Crystal & Space group & Functional & Result \\
\hline
AgCd2CCl & P4/mmm & DFT (r2SCAN) & conventional cell volume 92.15 Å³; number of formula units Z 1; volume per atom 18.43 Å³ \\
RbBaSbCl6 & P312 & MS-B86bl & unit-cell volume (Z = 1) 375.1 Å³ \\